Calculated properties

According to r²SCAN+rVV10, Cr1 K3 Sc2 Se6 (C2/m, no. 12) has an electron mass (along b) of 2.5 m_e, an electron mass (at 8° from a) of 2.6 m_e and an electron mass (at 8° from the normal to the ab plane) of 12 m_e.
At the r²SCAN+U level, Fe1 In1 Na2 O4 (P2/m, no. 10) shows an electron mass (along b) of 0.83 m_e.
According to r²SCAN, Ba9 O24 Si6 Y2 (R-3, no. 148) has an electron mass (in the ab plane) of 0.56 m_e and an electron mass (along c) of 0.57 m_e.
At the r²SCAN level, Ba4PaRu3O12 (Cm) shows an electron mass (along b) of 2.8 m_e.